Computed values

We ran r²SCAN+rVV10 on InTeI (P2₁/c, No. 14) and found that its total magnetic moment per formula unit is 0.00 μB.
When Sr3Cu2Sc2O5S2 (I4/mmm) is calculated with HSE06, the total magnetic moment per formula unit is 0.00 μB.
When FeCo₄Ni₄ (I4/mmm, No. 139) is calculated with HISS, the total magnetic moment per formula unit is 13.50 μB.
We ran r²SCAN on Ca₃Si₄ (P6₃/m, No. 176) and found that its total magnetic moment per formula unit is 0.00 μB.
When Tl₃Mn₃O₃(BO₃)₂ (P321, No. 150) is calculated with r²SCAN, the total magnetic moment per formula unit is 4.00 μB.
When Cu₆Sn (P3, No. 143) is calculated with r²SCAN, the total magnetic moment per formula unit is 0.00 μB.
We ran r²SCAN+rVV10 on hexagonal Fe₃Sn and found that its total magnetic moment per formula unit is 7.93 μB.
When LiNbO3-type TiFeO₃ is calculated with LDA (remark: other calculations of this phase find no net moment), the total magnetic moment per formula unit is 4.0 μB.
When YMgTiN₃ (Pnma, No. 62) is calculated with r²SCAN, the total magnetic moment per formula unit is 0.00 μB.
We ran r²SCAN on Ca₂NiCoN₂ (Pmmm, No. 47) and found that its total magnetic moment per formula unit is 0.00 μB.
When ZrMnAs2 (I-42d) is calculated with r²SCAN, the total magnetic moment per formula unit is 0.00 μB.
When RaBiO₂I (I4₁/amd, No. 141) is calculated with r²SCAN+rVV10, the total magnetic moment per formula unit is 0.00 μB.
We ran vdW-DF2 on Y₂CrNiGe₄ (Amm2, No. 38) (remark: not the ground state) and found that its total magnetic moment per formula unit is 3.25 μB.
We ran r²SCAN+rVV10 on CsRb3AuI3 (Pm-3m) and found that its total magnetic moment per formula unit is 0.00 μB.
We ran PBE on Li₄RuIrO₆ (C2, No. 5) (remark: other calculations of this phase find no net moment) and found that its total magnetic moment per formula unit is 2.99 μB.
We ran r²SCAN+rVV10 on K2SnS3 (Cmcm) and found that its total magnetic moment per formula unit is 0.00 μB.
When BaCaI₄ (C2/m, No. 12) is calculated with r²SCAN+rVV10, the total magnetic moment per formula unit is 0.00 μB.
We ran PBE on bismuth tellurium chloride (BiTeCl) (P6₃mc, No. 186) and found that its total magnetic moment per formula unit is 0.00 μB.
We ran r²SCAN+rVV10 on Hf2ZrZnN (Cmcm) and found that its total magnetic moment per formula unit is 0.00 μB.
When CsLiMnTe₂ (I4̄m2, No. 119) is calculated with LC-ωPBE (remark: not the ground state), the total magnetic moment per formula unit is 5.0 μB.
When Ti₂MnIr (Fm3̄m, No. 225) is calculated with r²SCAN, the total magnetic moment per formula unit is 0.00 μB.
We ran r²SCAN+rVV10 on TlFeTe₂ (C2/m, No. 12) and found that its total magnetic moment per formula unit is 0.00 μB.
When TaNbRe₂ (Fm3̄m, No. 225) is calculated with PBEsol, the total magnetic moment per formula unit is 0.00 μB.
When Ba₃Sr₂Ge₃ (P1, No. 1) is calculated with r²SCAN, the total magnetic moment per formula unit is 0.00 μB.
We ran r²SCAN+rVV10 on LiLa₂Ru (Fm3̄m, No. 225) and found that its total magnetic moment per formula unit is 0.00 μB.
We ran r²SCAN on EuCuScS₃ (P2₁/m, No. 11) and found that its total magnetic moment per formula unit is 0.00 μB.
We ran r²SCAN+rVV10 on Li₃Ir₃In₂ (P4̄m2, No. 115) and found that its total magnetic moment per formula unit is 0.00 μB.
We ran AM05 on Heusler Ni₂TiAl and found that its total magnetic moment per formula unit is 0.00 μB.
When cotunnite-type ZrO2 (Pnma) is calculated with r²SCANh, the total magnetic moment per formula unit is 0.00 μB.
We ran PBE on CoNiCu (Imm2, No. 44) (remark: another spin order may be lower) and found that its total magnetic moment per formula unit is 2.33 μB.
We ran HSE06+D3 on nickelphosphide (trinickel phosphide) and found that its total magnetic moment per formula unit is 0.82 μB.
We ran r²SCAN+rVV10 on CsFe2TeSe2 (Cmcm) and found that its total magnetic moment per formula unit is 0.00 μB.